Calculated properties

Q: What does GGA-PBE give for α-ErLiO2 (remark: 4f moments left out)?
A: The total magnetic moment per atom is 0.00 Bohr magnetons per atom.

Q: What does HSE give for Tl3AsO4 (space group Imm2)?
A: The computed VBM–CBM gap is 3.25 eV.